First-principles data

1. TaRb3Po3Se (R3m, rhombohedral): r2SCAN+rVV10 unit cell volume (hexagonal axes) 1009 Å³, number of atoms in the cell 24, volume per atom 42.06 Å³